Computed values

[r2SCAN meta-GGA] Co2TaMg (space group P4/mmm): modulus of the Co atomic spin moment with SO coupling = 1.26 μB